Calculations on tetragonal RbNi2P2 in No. 139 with phonons alone in r²SCAN, at 300 K yield an electron λ_mfp (300 K, r2SCAN) of 5.5 nm.
Calculations on rock-salt TaC in Fm-3m (-1.6% biaxial strain in the (001) plane) with MACE-MPA-0 (machine-learned potential) yield a lowest zone-center optical phonon frequency (negative if imaginary) of 440.4 cm⁻¹.